Task: estimate the r2SCAN+SOC result for p-type conduction in WScYO6 (P-31c).
Answer: Seebeck coefficient at 300 K (doping 1e+18 per cm³) 796 μV/K, Seebeck coefficient at 300 K (doping 1e+19 per cm³) 597 μV/K, Seebeck coefficient at 300 K (doping 1e+20 per cm³) 399 μV/K and Seebeck coefficient at 300 K (doping 1e+21 per cm³) 206 μV/K